Formula	Symmetry	Method	Result
BaAu2GeS4	Pban	DFT-r2SCAN	unit-cell volume (Z = 2) 424.8 Å³
Ca2NI	P6_3/mmc	SevenNet-0 (machine-learned potential)	unit-cell volume (Z = 2) 186.8 Å³
BaCeNCl3	Ima2	PET-OMat-S (machine-learned potential)	unit-cell volume 631.5 Å³; number of formula units Z 4
V3Ir5	Amm2	DFT-PBEsol	unit-cell volume (16 atoms) 216.6 Å³
D022 titanium trialuminide	I4/mmm	HSE06+D3	unit-cell volume (8 atoms) 119.0 Å³; volume per atom 14.87 Å³
LiHf2N3	Cmce	DFT-HSE06	unit-cell volume (24 atoms) 348.2 Å³
Y2BiInTa2O12	P2/c	DFT-PBEsol	unit-cell volume 448.2 Å³; number of atoms in the cell 36
Ba4W2SO7	C2/m	PET-MAD-S 1.6 (machine-learned potential)	unit-cell volume 470.0 Å³; number of formula units Z 2
TaNbPt3	Cmcm	HSE12s	unit-cell volume (20 atoms) 316.0 Å³; volume per atom 15.80 Å³
α-lithium aluminate	-	rigid-ion Morse (force field)	unit-cell volume (hexagonal axes) 95.34 Å³; number of formula units Z 3; volume per atom 7.945 Å³
SrCu2Te2	P-3m1	DFT-HSE06	unit-cell volume (Z = 1) 129.4 Å³
CSi3	P-3m1	PET-OMAD-S (machine-learned potential)	unit-cell volume (8 atoms) 116.0 Å³
Fe6PdCuAl8	P4/mmm	DFT-r2SCAN	unit-cell volume (16 atoms) 203.7 Å³
Ti4Mo5Al	P4/mmm	DFT-PBEsol	unit-cell volume (10 atoms) 152.5 Å³
Pt5Zn3	Cmmm	vdW-DF2	unit-cell volume (16 atoms) 263.8 Å³; volume per atom 16.48 Å³
PdCu4Sn	F-43m	DFT-r2SCAN	unit-cell volume (24 atoms) 327.2 Å³
KYMgS3	P21/m	r2SCAN+rVV10	unit-cell volume (Z = 2) 318.7 Å³
Ti2TaNbO8	Pm	DFT-PBEsol	unit-cell volume 132.7 Å³; number of formula units Z 1; volume per atom 11.06 Å³
aluminum antimonide	Cmcm	DFT-HSE06	unit-cell volume 547.9 Å³; number of formula units Z 12
NiSc2SbO6	R-3	r2SCAN+U+rVV10	unit-cell volume (hexagonal axes, 120 atoms) 1489 Å³
Pb2InVO6	P4/mmm	PET-OMAD-S (machine-learned potential)	unit-cell volume (10 atoms) 129.1 Å³
Mg2SnGeSe6	R3	DFT-PBEsol	unit-cell volume (hexagonal axes) 697.3 Å³; number of formula units Z 3
RhOSe	Iba2	r2SCAN+rVV10	unit-cell volume 681.1 Å³; number of atoms in the cell 48; volume per atom 14.19 Å³
Sn2TaNbO7	Cm	PET-MAD-S 1.6 (machine-learned potential)	unit-cell volume (Z = 2) 310.6 Å³
beta-HgS	F-43m	RPBE+D3	unit-cell volume 210.6 Å³; number of atoms in the cell 8; volume per atom 26.33 Å³
TlCu3S2	C2/m	r2SCAN0	unit-cell volume (24 atoms) 438.3 Å³
Ga4P3As	R3m	PET-OMAD-S (machine-learned potential)	unit-cell volume (hexagonal axes, 24 atoms) 497.5 Å³
LaScGa2	P4/mmm	DFT-r2SCAN	unit-cell volume (Z = 1) 89.82 Å³
Cd3ZnTe4	Pmm2	Stillinger-Weber (force field)	unit-cell volume 259.9 Å³; number of formula units Z 1
ditantalum silicide	I4/mcm	DFT-PBE	unit-cell volume (12 atoms) 195.0 Å³; volume per atom 16.25 Å³
Sr5Al9	R-3m	DFT-PBE	unit-cell volume (hexagonal axes, 42 atoms) 1064 Å³
Si41C39	P-4	DFT-r2SCAN	unit-cell volume 842.4 Å³; number of atoms in the cell 80